Computed values

r2SCAN meta-GGA gives Ba$_{3}$RhO$_{6}$ [C2/m] a Weiss constant θ of -103 K.